Hf₄N₅ in I4/m was studied in r2SCAN, where its conventional cell volume equals 225.9 Å³ and its number of atoms in the cell equals 18.